Within r2SCAN+rVV10, TlAgUTe<sub>3</sub> (Cmcm) is found to have a formation energy of -0.7 eV per atom.